Ga₂Sc [P6/mmm, no. 191] | DFT-r2SCAN | computed band gap 0.00 eV